formula; symmetry; theory; result
HfAu4; I4/m; r²SCAN+SOC; "cell volume V 176.6 Å³; number of atoms in the cell 10"
Sc2AlP3; P-6m2; DFT-PBEsol; "cell volume V (Z = 1) 106.9 Å³; volume per atom 17.81 Å³"
CdHgTe2; I-42d; DFT-r2SCAN; "cell volume V (16 atoms) 566.4 Å³; volume per atom 35.40 Å³"
Tl3BiO3; P-1; r²SCAN+rVV10; cell volume V (14 atoms) 301.4 Å³